According to r2SCAN, a P₂S₇(010) slab in P2₁/c (remark: on (010), next to P and S) has a H₂ dissociation barrier starting from the gas-phase molecule at the r2SCAN level of 1.557 eV, an E_FS(H₂ dissociation, adjacent fragments, r²SCAN) of 0.76 eV and a r2SCAN transition-state energy for H₂ dissociation of 1.56 eV.

According to r2SCAN, a Hf₃C₂Sb(0001) slab in P6₃/mmc (remark: on the Hf side of (0001), nearest to Hf) has a H₂ dissociation barrier starting from the gas-phase molecule at the r2SCAN level of 0.071 eV and a r2SCAN transition-state energy for H₂ dissociation of 0.07 eV.

According to r2SCAN, a N₃S₄O₂F(10-2) slab in P2₁/c (remark: on (10−2), next to S) has a H₂ dissociation barrier starting from the gas-phase molecule at the r2SCAN level of 1.3 eV and a r2SCAN transition-state energy for H₂ dissociation of 1.30 eV.